Within r²SCAN, Y2MgIn3 (Fmmm, No. 69) is found to have an energy above hull of 35 meV/atom, a cohesive energy of 3.39 eV/atom, a states at Fermi level of 0.49 per eV per atom, an unenhanced Sommerfeld coefficient of 6.90 mJ/(mol K²) and a density of 6.04 g/cm³.
ZrV2B6 (P6/mmm, No. 191) was studied in PBEsol+DMFT, where its electronic heat capacity coefficient γ equals 10.917 mJ/(mol K²).
Within r²SCAN, Ca2Ag2Sn (P4/mbm) is found to have an energy above hull of 82 meV/atom, a cohesive energy of 3.04 eV/atom, a states at Fermi level of 0.38 per eV per atom, an unenhanced Sommerfeld coefficient of 4.45 mJ/(mol K²), a density of 5.53 g/cm³ and a formation energy with spin-orbit coupling of -0.412 eV/atom.
Within r²SCAN, Ti2ReHg (P4/mmm, No. 123) is found to have an energy above hull of 0.0 meV/atom, a cohesive energy of 4.67 eV/atom, a states at Fermi level of 0.67 per eV per atom, an unenhanced Sommerfeld coefficient of 6.36 mJ/(mol K²), a density of 11.99 g/cm³ and a formation energy with spin-orbit coupling of -0.346 eV/atom.
Within r2SCAN+U+rVV10, WBrCl3 (P-1, No. 2) is found to have a vibrational entropy (50 K) of 29.0 J/(mol K), a vibrational entropy (100 K) of 71.0 J/(mol K), a vibrational entropy (200 K) of 136.5 J/(mol K), a vibrational entropy (298 K) of 181.5 J/(mol K), a vibrational entropy (600 K) of 265.5 J/(mol K) and a vibrational entropy (1000 K) of 328.5 J/(mol K).
Within PBEsol+DMFT, VRu4Si3 (P4/mmm, No. 123) is found to have an electronic heat capacity coefficient γ of 21.976 mJ/(mol K²).
Within PBEsol+DMFT, CuNiAlB2 (Cmmm, No. 65) ((1,1) superlattice) is found to have an electronic heat capacity coefficient γ of 2.745 mJ/(mol K²).
MnCrVSe4 (Cm, No. 8) was studied in r²SCAN, where its vibrational entropy (50 K) equals 22.4 J/(mol K), its vibrational entropy (100 K) equals 80.5 J/(mol K), its vibrational entropy (200 K) equals 175.7 J/(mol K), its vibrational entropy (298 K) equals 240.1 J/(mol K), its vibrational entropy (600 K) equals 358.4 J/(mol K) and its vibrational entropy (1000 K) equals 447.3 J/(mol K).